formula, space group, theory, result
Ca3GeSe3S, P21, r2SCAN+rVV10, bulk modulus 49 GPa
Mg1 Se3 Zn2, "Cc, No. 9", DFT-r2SCAN, "electrons per atom (filled shells, Zn 3d) 10; band centre from the valence band top (filled shells, Zn 3d) -6.11 eV; electrons per atom (filled shells, Se 4p) 5.3; band centre from the valence band top (filled shells, Se 4p) -2.06 eV"